Computed values

DyZn₂ [Imma], Dy–Zn antisite pair, charge: 0 by DFT (r2SCAN) -> swap energy ΔE_swap for two nearby atoms 2.90 eV
Mg₈Ga₃Sn₂ [Cmmm] by DFT (r2SCAN) -> Ga 4s projected DOS at the Fermi level (states/eV per Ga atom) 0.086, Ga 4p projected DOS at the Fermi level (states/eV per Ga atom) 0.58, Sn 5s projected DOS at the Fermi level (states/eV per Sn atom) 0.016, Sn 5p projected DOS at the Fermi level (states/eV per Sn atom) 0.44